DFT-r2SCAN predicts that BaRhGe3 (space group I4mm, tetragonal) has a S_vib at 50 K of 21.5 J/(mol K), a S_vib at 100 K of 70.5 J/(mol K), a S_vib at 200 K of 143.0 J/(mol K), a S_vib at 298 K of 190.0 J/(mol K), a S_vib at 600 K of 275.5 J/(mol K) and a S_vib at 1000 K of 339.0 J/(mol K).
DFT-PBEsol predicts that TiPtSi (space group P63mc, hexagonal) has a minimum optical phonon frequency ω_min at the Γ point (imaginary modes negative) of 96.57 cm⁻¹, a mean coefficient of linear thermal expansion at T = 300 K of 6.672 ppm/K, a Grüneisen parameter at 300 K of 1.348, a C_P(T = 300 K) of 68.49 J/(mol K) and a 298.15 K entropy of 86.31 J/(mol K).